Q: What does PBEsol+DMFT at 600 K with a fixed double counting, paramagnetic give for Fe₂Co₂Al₇ (R3̄m) (double counting: fixed, bands: pbesol, kelvin: 600)?
A: The paramagnet's gap by DMFT is 0.0 eV, the mass enhancement by DMFT is 2.30, the electronic heat capacity coefficient γ by DMFT, per formula unit is 44.7 mJ/(mol K²), the paramagnet's largest lasting local moment along one axis by DMFT is 1.09 μB and the largest instantaneous local moment along one axis by DMFT is 1.91 μB.

Task: estimate the PBEsol+DMFT at 600 K with U = 4.5 eV and a fixed double counting, paramagnetic result for Nb₆Mo₅Rh (Immm) (u: 4.5, double counting: fixed, kelvin: 600).
Answer: paramagnet's gap by DMFT 0.0 eV, mass enhancement by DMFT 1.10, electronic heat capacity coefficient γ by DMFT, per formula unit 18.1 mJ/(mol K²), paramagnet's largest lasting local moment along one axis by DMFT 0.10 μB and largest instantaneous local moment along one axis by DMFT 1.76 μB

Q: What does PBEsol+DMFT at 600 K with a fixed double counting, paramagnetic give for Fe₃Ga₂Si₄ (Cmcm)?
A: The paramagnet's gap by DMFT is 0.0 eV, the mass enhancement by DMFT is 1.30, the electronic heat capacity coefficient γ by DMFT, per formula unit is 12.2 mJ/(mol K²), the instantaneous local moment by DMFT is 1.636 μB and the lasting local moment by DMFT is 0.16 μB.

Q: What does r²SCAN+DMFT at 600 K with no U on the anions and a fixed double counting, paramagnetic give for NaCa₆Mn₇Te₁₄ (P3̄) (double counting: fixed, bands: r2scan, kelvin: 600)?
A: The paramagnet's gap by DMFT is 0.0 eV, the paramagnet's largest lasting local moment along one axis by DMFT is 4.40 μB and the largest instantaneous local moment along one axis by DMFT is 4.46 μB.

Q: What does r²SCAN+DMFT at 600 K, paramagnetic give for MnAl₈B₁₈ (R3̄m) (double counting: following, bands: r2scan, kelvin: 600)?
A: The paramagnet's gap by DMFT is 0.0 eV, the paramagnet's largest lasting local moment along one axis by DMFT is 1.66 μB and the largest instantaneous local moment along one axis by DMFT is 2.34 μB.

Task: estimate the r²SCAN+DMFT at 600 K with a fixed double counting, paramagnetic result for CoNi₄ (R3̄m).
Answer: paramagnet's gap by DMFT 0.0 eV, largest instantaneous local moment along one axis by DMFT 1.58 μB and paramagnet's largest lasting local moment along one axis by DMFT 0.73 μB

Task: estimate the PBEsol+DMFT at 600 K with a fixed double counting, paramagnetic result for sigma-Ta2Al (P42/mnm).
Answer: paramagnet's gap by DMFT 0.0 eV, mass enhancement by DMFT 1.07, electronic heat capacity coefficient γ by DMFT, per formula unit 4.6 mJ/(mol K²), largest instantaneous local moment along one axis by DMFT 1.69 μB and paramagnet's largest lasting local moment along one axis by DMFT 0.09 μB
Experiment gives Ta2Al (P42/mnm) a band gap of 0 eV (metallic, no gap).

Q: What does PBEsol+DMFT at 600 K with a fixed double counting, paramagnetic give for Ti₅CuBi₃ (P6₃/mcm)?
A: The paramagnet's gap by DMFT is 0.0 eV, the mass enhancement by DMFT is 1.28, the electronic heat capacity coefficient γ by DMFT, per formula unit is 15.6 mJ/(mol K²), the largest instantaneous local moment along one axis by DMFT is 1.72 μB and the paramagnet's largest lasting local moment along one axis by DMFT is 0.20 μB.

Task: estimate the r²SCAN+DMFT at 600 K with a fixed double counting, paramagnetic result for CoRu₃ (P3̄m1) (double counting: fixed, bands: r2scan, kelvin: 600).
Answer: paramagnet's gap by DMFT 0.0 eV and paramagnet's largest lasting local moment along one axis by DMFT 0.80 μB

Q: What does r²SCAN+DMFT at 600 K with a fixed double counting, paramagnetic give for Cu₂Se₃ (Fdd2)?
A: The paramagnet's gap by DMFT is 0.0 eV, the mass enhancement by DMFT is 1.01, the electronic heat capacity coefficient γ by DMFT, per formula unit is 3.4 mJ/(mol K²), the largest instantaneous local moment along one axis by DMFT is 0.46 μB and the paramagnet's largest lasting local moment along one axis by DMFT is 0.02 μB.

Q: What does PBEsol+DMFT at 600 K with a fixed double counting, paramagnetic give for CoPtSn₂ (P3̄m1) (double counting: fixed, bands: pbesol, kelvin: 600)?
A: The paramagnet's gap by DMFT is 0.0 eV, the mass enhancement by DMFT is 1.27, the electronic heat capacity coefficient γ by DMFT, per formula unit is 6.3 mJ/(mol K²), the paramagnet's largest lasting local moment along one axis by DMFT is 0.17 μB and the largest instantaneous local moment along one axis by DMFT is 1.37 μB.

Q: What does PBEsol+DMFT at 600 K with a fixed double counting, paramagnetic give for Ti₂Mn₂FeSn (P3̄m1) (double counting: fixed, bands: pbesol, kelvin: 600)?
A: The paramagnet's gap by DMFT is 0.0 eV, the mass enhancement by DMFT is 2.27, the electronic heat capacity coefficient γ by DMFT, per formula unit is 52.8 mJ/(mol K²), the paramagnet's largest lasting local moment along one axis by DMFT is 1.38 μB and the largest instantaneous local moment along one axis by DMFT is 2.39 μB.

Task: estimate the r²SCAN+DMFT at 600 K with a fixed double counting, paramagnetic result for β-CoGa (double counting: fixed, bands: r2scan, kelvin: 600).
Answer: paramagnet's gap by DMFT 0.0 eV, lasting local moment by DMFT 0.21 μB and instantaneous local moment by DMFT 1.379 μB

Q: What does PBEsol+DMFT at 600 K with a fixed double counting, paramagnetic give for hexagonal MnPtGa (P6₃/mmc)?
A: The paramagnet's gap by DMFT is 0.0 eV, the largest instantaneous local moment along one axis by DMFT is 3.85 μB and the paramagnet's largest lasting local moment along one axis by DMFT is 3.73 μB.

Task: estimate the r²SCAN+DMFT at 600 K with a fixed double counting, paramagnetic result for FeNiB (P4/nbm) (double counting: fixed, bands: r2scan, kelvin: 600).
Answer: paramagnet's gap by DMFT 0.0 eV, paramagnet's largest lasting local moment along one axis by DMFT 0.85 μB and largest instantaneous local moment along one axis by DMFT 1.93 μB

Task: estimate the r²SCAN+DMFT at 600 K with a fixed double counting, paramagnetic result for Nb₃Al₃C (Fd3̄m).
Answer: paramagnet's gap by DMFT 0.0 eV, mass enhancement by DMFT 1.10, electronic heat capacity coefficient γ by DMFT, per formula unit 6.5 mJ/(mol K²), largest instantaneous local moment along one axis by DMFT 1.70 μB and paramagnet's largest lasting local moment along one axis by DMFT 0.00 μB

Q: What does PBEsol+DMFT at 600 K, paramagnetic give for ZrTaN₃ (Pnma) (double counting: following, bands: pbesol, kelvin: 600)?
A: The paramagnet's gap by DMFT is 0.0 eV, the mass enhancement by DMFT is 1.00, the electronic heat capacity coefficient γ by DMFT, per formula unit is 1.0 mJ/(mol K²), the lasting local moment by DMFT is 0.00 μB and the instantaneous local moment by DMFT is 1.476 μB.

Q: What does r²SCAN+DMFT at 600 K with a fixed double counting, paramagnetic give for L12 CoPt₃?
A: The paramagnet's gap by DMFT is 0.0 eV.

Task: estimate the PBEsol+DMFT at 600 K with a fixed double counting, paramagnetic result for FeCo8 (I4/mmm).
Answer: paramagnet's gap by DMFT 0.0 eV, largest instantaneous local moment along one axis by DMFT 2.46 μB and paramagnet's largest lasting local moment along one axis by DMFT 1.94 μB

Task: estimate the PBEsol+DMFT at 600 K with a fixed double counting, paramagnetic result for Ta6Mo5Fe (Immm).
Answer: paramagnet's gap by DMFT 0.0 eV, mass enhancement by DMFT 1.12, electronic heat capacity coefficient γ by DMFT, per formula unit 19.0 mJ/(mol K²), instantaneous local moment by DMFT 1.808 μB and lasting local moment by DMFT 0.23 μB

Task: estimate the r²SCAN+DMFT at 600 K with a fixed double counting, paramagnetic result for Mn7Fe (Fm-3m).
Answer: paramagnet's gap by DMFT 0.0 eV, largest instantaneous local moment along one axis by DMFT 3.09 μB and lasting local moment by DMFT 2.58 μB

Q: What does PBEsol+DMFT at 600 K with a fixed double counting, paramagnetic give for Ti₆N (R3̄) (double counting: fixed, bands: pbesol, kelvin: 600)?
A: The paramagnet's gap by DMFT is 0.0 eV, the mass enhancement by DMFT is 1.18, the electronic heat capacity coefficient γ by DMFT, per formula unit is 18.2 mJ/(mol K²), the paramagnet's largest lasting local moment along one axis by DMFT is 0.07 μB and the largest instantaneous local moment along one axis by DMFT is 1.63 μB.

Q: What does r²SCAN+DMFT at 600 K with a fixed double counting, paramagnetic give for Mn₅Ni₅Ga₂ (Amm2) (double counting: fixed, bands: r2scan, kelvin: 600)?
A: The paramagnet's gap by DMFT is 0.0 eV, the paramagnet's largest lasting local moment along one axis by DMFT is 3.63 μB and the largest instantaneous local moment along one axis by DMFT is 3.78 μB.

Task: estimate the r²SCAN+DMFT at 600 K with U = 5.3 eV, J = 0.68 eV and a fixed double counting, paramagnetic result for K₄MgTi₃S₈ (R3̄m) (u: 5.3, j: 0.68, double counting: fixed, bands: r2scan, kelvin: 600).
Answer: paramagnet's gap by DMFT 0.0 eV, paramagnet's largest lasting local moment along one axis by DMFT 0.41 μB and largest instantaneous local moment along one axis by DMFT 1.47 μB

Task: estimate the r²SCAN+DMFT at 600 K with a fixed double counting, paramagnetic result for Fe₈Rh₇Ag (Pm3̄m) (double counting: fixed, bands: r2scan, kelvin: 600).
Answer: paramagnet's gap by DMFT 0.0 eV, paramagnet's largest lasting local moment along one axis by DMFT 2.78 μB and largest instantaneous local moment along one axis by DMFT 2.95 μB

Q: What does r²SCAN+DMFT at 600 K with a fixed double counting, paramagnetic give for MnCu₄Sn (F4̄3m) (double counting: fixed, bands: r2scan, kelvin: 600)?
A: The paramagnet's gap by DMFT is 0.0 eV, the paramagnet's largest lasting local moment along one axis by DMFT is 3.78 μB and the largest instantaneous local moment along one axis by DMFT is 3.88 μB.

Task: estimate the r²SCAN+DMFT at 600 K with a fixed double counting, paramagnetic result for V₂Te₃ (R3̄c).
Answer: paramagnet's gap by DMFT 0.0 eV, largest instantaneous local moment along one axis by DMFT 2.57 μB and paramagnet's largest lasting local moment along one axis by DMFT 2.07 μB

Q: What does PBEsol+DMFT at 600 K with a fixed double counting, paramagnetic give for Mo₂MnRu₃Zn₂ (Pn3̄m) (double counting: fixed, bands: pbesol, kelvin: 600)?
A: The paramagnet's gap by DMFT is 0.0 eV, the mass enhancement by DMFT is 2.46, the electronic heat capacity coefficient γ by DMFT, per formula unit is 37.6 mJ/(mol K²), the paramagnet's largest lasting local moment along one axis by DMFT is 1.64 μB and the largest instantaneous local moment along one axis by DMFT is 2.56 μB.

Q: What does r²SCAN+DMFT at 600 K with a fixed double counting, paramagnetic give for MnFe₇ (I4/mmm) (double counting: fixed, kelvin: 600)?
A: The paramagnet's gap by DMFT is 0.0 eV, the paramagnet's largest lasting local moment along one axis by DMFT is 2.60 μB and the largest instantaneous local moment along one axis by DMFT is 3.09 μB.

Q: What does PBEsol+DMFT at 600 K with a fixed double counting, paramagnetic give for Co3Al2Ge2 (Immm)?
A: The paramagnet's gap by DMFT is 0.0 eV, the mass enhancement by DMFT is 1.39, the electronic heat capacity coefficient γ by DMFT, per formula unit is 10.0 mJ/(mol K²), the largest instantaneous local moment along one axis by DMFT is 1.35 μB and the paramagnet's largest lasting local moment along one axis by DMFT is 0.22 μB.

Q: What does r²SCAN+DMFT at 600 K with a fixed double counting, paramagnetic give for CaRh₅P₃ (Cmcm)?
A: The paramagnet's gap by DMFT is 0.0 eV, the mass enhancement by DMFT is 1.10, the electronic heat capacity coefficient γ by DMFT, per formula unit is 7.6 mJ/(mol K²), the largest instantaneous local moment along one axis by DMFT is 1.18 μB and the paramagnet's largest lasting local moment along one axis by DMFT is 0.06 μB.

Q: What does r²SCAN+DMFT at 600 K with a fixed double counting, paramagnetic give for Mn₂BiSb (Pnma) (double counting: fixed, kelvin: 600)?
A: The paramagnet's gap by DMFT is 0.0 eV, the paramagnet's largest lasting local moment along one axis by DMFT is 3.49 μB and the largest instantaneous local moment along one axis by DMFT is 3.66 μB.